Computed values

crystal; symmetry; functional; remark; bulk modulus [GPa]
CdErGa; P-62m; r²SCAN; -; 78
CuFe3O16P4; Pm; r²SCAN+U; -; 56
Be5O6Zn; P31m; r²SCAN; -; 209
Fe2RbTe3; Cmcm; r²SCAN+rVV10; -; 20
Ca3Ni8Sc; R3m; r²SCAN; -; 112
OsTm3; Pnma; r²SCAN; -; 75
Ba3NbO9Sc2; P-3m1; r²SCAN; -; 147
Hg6S5Se; Pmm2; GGA-PBEsol; -; 59
AgO10V4; Cm; r²SCAN; -; 84
PRb2Tl; Amm2; r²SCAN; -; 17
Al6CoCu5; C2/m; MACE-MPA-0 (machine-learned potential); doubtful: it relaxed to a cell whose proportions differ from the given one's by over 8%; 130
AsSbSnZn; I212121; r²SCAN+rVV10; -; 56
BiNiO3; R-3; r²SCAN+U; -; 140
CsCl-type InLa; Pm-3m; r²SCAN; -; 52
BaCa2CuF8; P-1; r²SCAN; -; 61
H6IrKZn; P312; r²SCAN; -; 41